Simulation summary

## TiWAl4 [Amm2]
DFT-PBE results
unit-cell volume: 188.0 Å³
number of atoms in the cell: 12

## BaScO3 [Pm-3m]
DFT-r2SCAN results
conventional cell volume (5 atoms): 72.90 Å³
volume per atom: 14.58 Å³